First-principles data

Formula, Space group, Functional, Result
spinel MnFe2O4, Fd-3m, r2SCAN+D4, unit cell volume (56 atoms) 604.8 Å³
cubic NaBa4Sb3O12, Im-3m, r2SCAN+rVV10, unit cell volume 565.2 Å³; number of formula units Z 2